Calculated properties

According to r²SCAN, the (201) facet of orthorhombic LaGaSnO5 in Pbam, no. 55 has a surface energy σ of 1.1 J m⁻².
According to GGA-PBEsol, the (010) facet of monoclinic InAlTe3 in Cc, no. 9 (d_slab = 6.4 Å) has a theoretical electronic band gap of 1.0 eV.
At the r2SCAN+rVV10 level, monoclinic Ag2TeO2 in P2_1/m, no. 11 shows a theoretical density of 6.65 g/cm3, an E_compound − E_competing phases of 151 meV/atom and a crystal binding energy relative to isolated atoms of 3.43 eV/atom.
According to r2SCAN+U, orthorhombic iron(III) oxide (Fe2O3) in Pbca, no. 61 has a shear modulus G of 93 GPa and a Young's modulus of elasticity of 244 GPa. When Fe2O3 (R-3c) is measured, the shear modulus is 91 GPa. When Fe2O3 (hematite, R-3c) is measured, the Young's modulus is 275 GPa.
According to r²SCAN, monoclinic Sr6SeSTe4 in C2/m, no. 12 has a lowest optical-branch frequency at the BZ center (negative for an imaginary mode) of 55.08 cm-1, a mean high-frequency relative permittivity of 5.109 and an orientationally averaged refractive index in the long-wavelength limit of 2.260.
According to r²SCAN, monoclinic TiW in P2_1/m, no. 11 has a percent change in lattice parameter a per 1% change in volume of 0.27, a per cent change in b-axis length for a unit-cell volume change of 1 per cent of 0.31 and a percent c-axis strain at 1% volumetric strain of 0.41.
At the HSE06 with spin–orbit coupling level, negative charge carriers (e⁻) in orthorhombic lanthanum fluoride (LaF3) in Pmmn, no. 59 shows a thermopower at 600 K for a doping level of 1e+18 cm⁻³ of -716 μV/K, a thermopower at 600 K for a doping level of 1e+19 cm⁻³ of -518 μV/K, a thermopower at 600 K for a doping level of 1e+20 cm⁻³ of -323 μV/K and a thermopower at 600 K for a doping level of 1e+21 cm⁻³ of -156 μV/K.
At the r²SCAN level, Pt3Ag4 in C2/m shows an unscreened Drude plasma frequency ħω_p of 5.48 eV, a lowest bare plasma energy over all polarisations of 4.47 eV, a lowest plasmon energy of 22.12 eV, a −ε1/ε2 at 633 nm of 0.47, a fraction of incident sunlight absorbed by an opaque specimen of 33 % and a luminous transmittance of a 10 nm thick film of 26 %.
At the r2SCAN+rVV10 level, triclinic C7H5AlCl2O2 in P-1, no. 2 shows a C24 of 2.8 GPa, a C25 of -0.4 GPa, a C26 of -3.9 GPa, a C34 of -0.3 GPa, a C35 of -0.1 GPa and a C36 of -1.0 GPa.
According to PBEsol+DMFT, cubic WMoNiAl in F-43m, no. 216 (same cell size and shape as TaMoNiAl) has a largest persistent d-electron local moment in the paramagnet of 0.146 μB, a maximum equal-time d-shell moment of 1.671 μB and a quasiparticle mass renormalisation of 1.228.
At the GGA-PBEsol level, ZrNi4Sn in F-43m shows an intrinsic resistivity at 300 K of 84 uOhm cm.
At the r²SCAN level, AcMnO2S in Cmcm shows a conduction-band effective mass of 2.80 m₀.
According to r2SCAN+U, Fe2P2O7·2H2O in P21/c has a shear modulus G of 32.4 GPa, a Young's modulus of elasticity of 83.1 GPa, a Poisson's ratio σ of 0.28, a theoretical density of 3.17 g/cm3, a bulk modulus B of 62.3 GPa and a universal anisotropy index A^U of 0.67.
At the r²SCAN level, CoMn2Te4 in Fd-3m shows a Te 5p PDOS per atom integrated over occupied states of 4.6 and an occupied Te 5p band centre relative to EF of -2.88 eV.
At the r²SCAN level, orthorhombic Mg5Ni2Ga12 in Cmmm, no. 65 shows a nearest-neighbour Ni–Ga distance of 2.47 angstrom, a distance between nearest gallium atoms of 2.52 angstrom and a nearest-neighbour Mg–Ga distance of 2.75 angstrom.
At the HSE level, monoclinic InGaSnO5 in P2/m, no. 10 shows an electronic contribution to the dielectric constant of 3.60, an index of refraction (n) of 1.90, an optical anisotropy Δn of 0.093, an optical reflectivity at photon energies below Eg of 0.096 and an electronic polarizability αe of 11.4 Å³ per formula unit.